Crystal & Space group & Method & Result \\
\hline
ZnIn2TiO6 & R3, No. 146 & r2SCAN shifted to the HSE06 gap & refractive index at 589 nm (across c) 2.20; refractive index at 589 nm (along c) 2.10 \\
Er2GeCl2 & P-3m1, No. 164 & r2SCAN+rVV10 shifted to the HSE06 gap & refractive index at 589 nm (across c) 2.39; refractive index at 589 nm (along c) 3.13 \\
C8H10FNO4 & C2, No. 5 & r2SCAN+rVV10 shifted to the HSE06 gap & refractive index at 589 nm (at 32° from c) 1.58; refractive index at 589 nm (along b) 1.64; refractive index at 589 nm (at 38° from a) 1.65 \\
SrCa2RhO6 & P21/c, No. 14 & r2SCAN shifted to the HSE06 gap & refractive index at 589 nm (along b) 3.12; refractive index at 589 nm (at 3° from a) 3.49; refractive index at 589 nm (nearly perpendicular to the ab plane) 3.53 \\
FrVI3 & P63/mmc, No. 194 & r2SCAN+U+rVV10 shifted to the HSE06 gap & refractive index at 589 nm (across c) 2.03; refractive index at 589 nm (along c) 2.06 \\
C18H8N4O2 & C2/m & r2SCAN+rVV10 shifted to the HSE06 gap & refractive index at 589 nm (at 29° from c) 1.56; refractive index at 589 nm (at 32° from a) 2.15; refractive index at 589 nm (along b) 2.64 \\